DFT (r2SCAN) predicts that SrMg2Au2 (space group I4/mmm) has a CIE 1976 lightness of 89, a redness (a*) of -3, a b* coordinate in CIELAB colour space of 2 and a C*ab of 4.

DFT (r2SCAN) gives Rb7Au5H2 (space group Immm) a CIE 1976 lightness of 29, a redness (a*) of 3, a b* coordinate in CIELAB colour space of -24 and a C*ab of 25.

DFT (r2SCAN) gives RhPd5 (space group P4/mmm) a CIE 1976 lightness of 88, a redness (a*) of 1, a b* coordinate in CIELAB colour space of 2 and a C*ab of 2.

DFT (r2SCAN) predicts that Y2NiRh3Ga4 (space group P-4m2) has a CIE 1976 lightness of 79, a redness (a*) of 1, a b* coordinate in CIELAB colour space of 0.00 and a C*ab of 1.

DFT (r2SCAN) predicts that Mg5Au4Zn4 (space group I4/m) has a CIE 1976 lightness of 91, a redness (a*) of -1, a b* coordinate in CIELAB colour space of 0.00 and a C*ab of 1.

DFT (r2SCAN) predicts that YRh2Si2 (space group P4/nmm) has a CIE 1976 lightness of 75, a redness (a*) of 0.00, a b* coordinate in CIELAB colour space of 4 and a C*ab of 4.

DFT (r2SCAN) predicts that BaIrCuGa (space group R3m) has a CIE 1976 lightness of 77, a redness (a*) of 1, a b* coordinate in CIELAB colour space of 2 and a C*ab of 2.

DFT (r2SCAN) predicts that Cu2Zn8Al (space group C2/m) has a CIE 1976 lightness of 94, a redness (a*) of -1, a b* coordinate in CIELAB colour space of 5 and a C*ab of 5.

DFT (r2SCAN) gives Y3Ni4Zn2 (space group Amm2) a CIE 1976 lightness of 81, a redness (a*) of 1, a b* coordinate in CIELAB colour space of 5 and a C*ab of 5.

DFT (r2SCAN) predicts that Hf6RhBi2 (space group P-62m) has a CIE 1976 lightness of 78, a redness (a*) of 0.00, a b* coordinate in CIELAB colour space of 4 and a C*ab of 4.

DFT (r2SCAN) gives Ca2PdSn3 (space group Cm) a CIE 1976 lightness of 79, a redness (a*) of 1, a b* coordinate in CIELAB colour space of -1 and a C*ab of 2.

DFT (r2SCAN) predicts that Sr2CuIn3 (space group Cm) has a CIE 1976 lightness of 81, a redness (a*) of -1, a b* coordinate in CIELAB colour space of 6 and a C*ab of 6.

DFT (r2SCAN) predicts that La2YAu2Zn2Si4 (space group Immm) has a CIE 1976 lightness of 74, a redness (a*) of 1, a b* coordinate in CIELAB colour space of -2 and a C*ab of 2.

DFT (r2SCAN) predicts that LaZrAl4 (space group F-43m) has a CIE 1976 lightness of 81, a redness (a*) of 3, a b* coordinate in CIELAB colour space of -3 and a C*ab of 4.

DFT (r2SCAN) predicts that Cu7Al (space group Fm-3m) has a CIE 1976 lightness of 85, a redness (a*) of 2, a b* coordinate in CIELAB colour space of 11 and a C*ab of 11.

DFT (r2SCAN) predicts that Sc6InP2S3 (space group C2/m) has a CIE 1976 lightness of 69, a redness (a*) of 3, a b* coordinate in CIELAB colour space of 7 and a C*ab of 7.